Calculated properties

At the PBEsol, quasi-harmonic to first order, at constant pressure, with the electrons' part, if any level, zinc blende magnesium sulfide (MgS) shows a PBEsol specific heat at constant pressure at 300 K of 44.0 J/(mol K). As measured, MgS (Fm-3m) has a heat capacity of 45.6 J/(mol K) (298 K).
According to PET-OMAD-S (machine-learned potential), GeC7 in P-43m has an orientation-averaged linear thermal expansion coefficient α_L(300 K) of 2.536 ppm/°C, a macroscopic Grüneisen parameter at 300 K of 1.016, a C_p at 300 K of 82.64 J/(mol K) and an entropy at 298.15 K of 45.288 J/(mol K).